{"formula": "Ta6NbWC4N4", "sg": "#42", "xc": "r²SCAN+SOC", "remark": "doubtful: it includes the strain energy of another functional's geometry", "E_f [eV atom⁻¹]": -0.8}
{"formula": "BaCuS2", "sg": "P4/nmm", "xc": "r²SCAN", "E_f [eV atom⁻¹]": -1.4}
{"formula": "Sn7Ge9O24", "sg": "R3", "xc": "r²SCAN", "E_f [eV atom⁻¹]": -1.7}
{"formula": "lithium neodymium thulium selenide (Li4NdTm3Se8)", "sg": "#166", "xc": "r²SCAN", "E_f [eV atom⁻¹]": -1.9}
{"formula": "Zr6B2CS3", "sg": "#12", "xc": "r²SCAN", "E_f [eV atom⁻¹]": -1.4}
{"formula": "Ca2Au4In3 intermetallic", "sg": "#64", "xc": "r²SCAN", "E_f [eV atom⁻¹]": -0.6}
{"formula": "Au3Cu2 intermetallic", "sg": "#166", "xc": "TM", "E_f [eV atom⁻¹]": 0.1}
{"formula": "W2Mo intermetallic", "sg": "#63", "xc": "r²SCAN", "E_f [eV atom⁻¹]": 0.0}
{"formula": "cesium copper tantalum selenide (CsCu2TaSe4)", "sg": "#40", "xc": "r²SCAN+rVV10", "E_f [eV atom⁻¹]": -0.9}
{"formula": "MoPtNi2 intermetallic", "sg": "#25", "xc": "PBEsol", "E_f [eV atom⁻¹]": -0.2}